DFT results

Crystal & Symmetry & Functional & Result \\
\hline
Sc$_{4}$GeTe$_{4}$ & C2/m, No. 12 & HSE & computed fundamental gap including spin–orbit effects 0.00 eV \\
Ba$_{2}$Pt$_{12}$Ga$_{7}$ & P$\bar{6}$, No. 174 & r²SCAN & computed fundamental gap including spin–orbit effects 0.00 eV \\
Pb$_{7}$ZnTi$_{12}$O$_{32}$ & Cm, No. 8 & HSE06+D3 & computed fundamental gap including spin–orbit effects 2.79 eV; ρ 6.26 g/cc; energy above the convex hull of competing phases 54 meV/atom \\
PdTeSe & P21/m & HSE & computed fundamental gap including spin–orbit effects 0.00 eV \\